Computed values

Lu3HfPd4 (space group Cm), +1.6% uniaxial strain along [001] | PET-OMat-S (machine-learned potential) | lowest optical phonon at the zone centre (negative if imaginary): 46.91 cm⁻¹
BaMg4Sn3 (space group P4/mmm) | r2SCAN | mean Bader basin volume (Ba): 29.8 Å³ | mean Bader basin volume (Mg): 8.4 Å³ | mean Bader basin volume (Sn): 53.6 Å³
BaNiGa4 (space group Pmma) | r2SCAN | nearest neighbours (Ni–Ga): 2.29 Å | nearest neighbours (Ba–Ga): 3.39 Å
K4BiF (space group Cmcm) | r²SCAN+rVV10 | electron effective mass: 0.17 electron masses
CsMnF4·2H2O (space group C2/c) | r²SCAN+U (remark: without LO-TO splitting) | highest zone-center phonon: 3463 cm⁻¹
TlCuThSe3 (space group Cmcm), copper vacancy defect (Vac_Cu), in the growth that favours it most | r²SCAN+rVV10 with HSE06 band edges | formation energy with Fermi level at valence band top (charge +1): 1.28 eV | formation energy with Fermi level at valence band top (charge 0): 1.11 eV | formation energy with Fermi level at valence band top (charge -1): 1.13 eV
ZrPdAl (space group Pnma) | r2SCAN | theoretical band gap: 0.00 eV
NiGa2 (space group I4/mmm) | r²SCAN+rVV10 | volume: 14.7 Å³ per atom
Ba5BiP2 (space group I4/mcm) | r²SCAN+rVV10 | nearest neighbours (Ba–P): 3.15 Å | nearest neighbours (Ba–Bi): 3.85 Å
C12H21N2NaS (space group P-1), negative charge carriers (e⁻) | r²SCAN with spin–orbit coupling (remark: The electrons are so heavy that they may hop rather than move in bands, which the calculation assumes) | highest power factor over relaxation time (300 K): 1.1 ×10¹⁰ W/(m K² s) | highest power factor over relaxation time (600 K): 0.94 ×10¹⁰ W/(m K² s) | highest power factor over relaxation time (900 K): 1.1 ×10¹⁰ W/(m K² s)
Na2Ni(SeO4)2·2H2O (space group P-1) | HSE06 | sizes of the largest moments within atomic spheres (Ni): 1.73 μB
Zr2AuIn3 (space group R-3m) | HSE06 | formation energy: -0.30 eV per atom